Simulation summary

TiSi [#65] by DFT (PBEsol) -> conventional cell volume (4 atoms) 56.45 Å³
V2Ti2WC5 [#160] by PET-MAD-S 1.6 (machine-learned potential) -> unit cell volume (hexagonal axes) 292.4 Å³, number of formula units Z 3
RhAuCuZn [Pmmm] by rMS-RPBEl -> volume of the unit cell 55.67 Å³, number of atoms in the cell 4
GaNaTe2 [#140] by r2SCAN meta-GGA -> volume of the conventional unit cell (16 atoms) 466.2 Å³
Li2MgSiSe4 [I-4] by r2SCAN meta-GGA -> conventional cell volume (Z = 2) 380.5 Å³, volume per atom 23.78 Å³
In3ZnEu [#107] by r²SCAN+rVV10 -> volume of the conventional unit cell 246.0 Å³, number of atoms in the cell 10
Zn2B2O5 [#2] by r2SCAN meta-GGA -> unit cell volume 173.3 Å³, number of formula units Z 2, volume per atom 9.630 Å³
NaScW2O8 [I-4] by PET-MAD-S 1.6 (machine-learned potential) -> volume of the conventional unit cell 280.5 Å³, number of atoms in the cell 24, volume per atom 11.69 Å³
Dy6O10 [#12] by r2SCAN meta-GGA -> cell volume V 423.7 Å³, number of atoms in the cell 32
AgLiSb2 [#129] by DFT (PBEsol) -> cell volume V (8 atoms) 171.2 Å³
HgBeS2 [#8] by DFT (PBEsol) -> unit-cell volume 301.9 Å³, number of atoms in the cell 16
Zr2Hf5N2 [#12] by r2SCAN meta-GGA -> cell volume V 327.1 Å³, number of atoms in the cell 18
NbSrNO2 [#123] by vdW-DF -> unit cell volume (5 atoms) 69.32 Å³, volume per atom 13.86 Å³
TiSi3O8 [#81] by DFT (PBEsol) -> unit cell volume (12 atoms) 207.4 Å³
diamond-cubic Ge [Fd-3m] by DFT (PBEsol) -> unit-cell volume 185.4 Å³, number of atoms in the cell 8, volume per atom 23.18 Å³
α-Ga2O3 [R-3c] by DFT (PBE) -> unit-cell volume (hexagonal axes) 303.2 Å³, number of atoms in the cell 30
AuCs4Br3 [#65] by DFT (PBEsol) -> unit cell volume (16 atoms) 741.9 Å³, volume per atom 46.37 Å³
InHgEu2 [#225] by r2SCAN meta-GGA -> conventional cell volume (Z = 4) 473.8 Å³
ordered Rb0.5Na0.5PbI3 [#123] by SevenNet-l3i5 (machine-learned potential) -> unit cell volume (10 atoms) 512.5 Å³
AlPt2Lu [#225] by r²SCAN+SOC -> cell volume V (16 atoms) 273.2 Å³
ordered K2NaAlAs1.5P0.5 [#8] by PET-OMat-S (machine-learned potential) -> unit cell volume 659.6 Å³, number of atoms in the cell 24, volume per atom 27.48 Å³
Zr2LaNaO6 [#44] by MACE-MPA-0 (machine-learned potential) -> unit cell volume 278.4 Å³, number of formula units Z 2
SnO2 [#152] by DFT (PBEsol) -> volume of the conventional unit cell (9 atoms) 148.1 Å³, volume per atom 16.45 Å³
cubic CdRbF3 [#221] by rSCAN -> unit cell volume (5 atoms) 85.27 Å³, volume per atom 17.05 Å³
SiGe3O8 [C2] by MACE-MPA-0 (machine-learned potential) -> unit cell volume 382.3 Å³, number of formula units Z 2
Ti4CdP4S [#139] by MACE-MPA-0 (machine-learned potential) -> cell volume V (Z = 2) 385.6 Å³, volume per atom 19.28 Å³
In2ZnAg2S5 [#20] by r2SCAN meta-GGA -> unit cell volume (Z = 4) 939.2 Å³
Bi2Te3 [#166] by r²SCAN+D3(BJ) -> volume of the conventional unit cell (hexagonal axes) 526.1 Å³, number of atoms in the cell 15
Cs2HgSe2 [Pbam] by PBE+D3 -> unit cell volume 406.6 Å³, number of atoms in the cell 10
InTl3K2I6 [#5] by r2SCAN meta-GGA -> volume of the unit cell (Z = 2) 1055 Å³
ZnCd3S2Se2 [#139] by DFT (PBE) -> unit-cell volume 340.6 Å³, number of formula units Z 2
GaSr2 [#62] by DFT (PBEsol) -> volume of the conventional unit cell (Z = 4) 412.2 Å³, volume per atom 34.35 Å³